At the SevenNet-0 (machine-learned potential) level, Cs2AuCl (R-3m, #166) shows a unit cell volume (hexagonal axes) of 581.0 Å³ and a number of atoms in the cell of 12. At the r²SCAN+D3(BJ)+SOC level, Hf3TaC (Pm-3m) shows a unit cell volume (5 atoms) of 89.51 Å³ and a volume per atom of 17.90 Å³. At the SevenNet-0 (machine-learned potential) level, BaPbTi2O6 (Amm2, #38) shows a unit-cell volume of 265.9 Å³ and a number of atoms in the cell of 20. At the PBEsol level, BeZnO2 (I-42d, #122) shows a unit cell volume (Z = 4) of 143.5 Å³ and a volume per atom of 8.969 Å³. At the PBEsol level, NpCu2Ge2 (I4/mmm, #139) shows a unit cell volume (Z = 2) of 163.1 Å³. At the r²SCAN+rVV10 level, TlPd2Te3 (P-3m1, #164) shows a conventional cell volume (Z = 2) of 314.0 Å³. At the PBE level, ordered Sn0.125Si0.375Ge0.5 (Amm2, #38) shows a cell volume V of 305.0 Å³ and a number of atoms in the cell of 16. At the r²SCAN+rVV10 level, β-beryllium oxide shows a unit-cell volume (8 atoms) of 56.88 Å³ and a volume per atom of 7.110 Å³. According to r2SCAN, CuSc2Te2F4 (Pmma, #51) has a cell volume V of 673.6 Å³ and a number of formula units Z of 4. At the PBEsol level, ZrVP (Pnma) shows a cell volume V (12 atoms) of 178.7 Å³. According to r2SCAN, NiCu2 (Cmcm, #63) has a cell volume V (12 atoms) of 132.7 Å³. At the MACE-MPA-0 (machine-learned potential) level, GeZrO3 (Amm2, #38) shows a conventional cell volume (10 atoms) of 147.7 Å³. According to PET-OMAD-S (machine-learned potential), TaRuSb (F-43m, #216) has a volume of the conventional unit cell of 229.6 Å³ and a number of formula units Z of 4. According to LDA, double perovskite Cs2NaInF6 has a conventional cell volume (40 atoms) of 649.5 Å³. At the MACE-MPA-0 (machine-learned potential) level, ScInGa2O6 (P-3m1, #164) shows a unit cell volume (Z = 1) of 116.8 Å³ and a volume per atom of 11.68 Å³. At the LDA level, AgCo2Sn4 (R-3m) shows a unit cell volume (hexagonal axes) of 393.0 Å³ and a number of atoms in the cell of 21. According to LDA, LiCaBN2 (I-4m2, #119) has a unit cell volume of 154.1 Å³ and a number of atoms in the cell of 10. At the PET-OMat-S (machine-learned potential) level, GaAlSTe2 (Cc) shows a volume of the unit cell (20 atoms) of 604.8 Å³. According to r2SCAN, CsNaV2O6 (C2/c, #15) has a unit-cell volume (40 atoms) of 668.8 Å³. At the r2SCAN level, Cd2GeTe4 (I-42m) shows a unit cell volume (14 atoms) of 497.5 Å³. At the MACE-MPA-0 (machine-learned potential) level, Ca2AuAs (R3m, #160) shows a cell volume V (hexagonal axes, 12 atoms) of 343.9 Å³. At the GFN1-xTB (tight binding) level, Ti4VCN4 (Immm) shows a unit cell volume (20 atoms) of 174.8 Å³ and a volume per atom of 8.738 Å³. According to r2SCAN, Mn4Fe2AlPb (I4/mmm, #139) (remark: doubtful) has a cell volume V (16 atoms) of 241.4 Å³ and a volume per atom of 15.09 Å³. At the MS-PBEl level, rock-salt TiN (Fm-3m) shows a unit cell volume of 76.74 Å³, a number of atoms in the cell of 8 and a volume per atom of 9.593 Å³.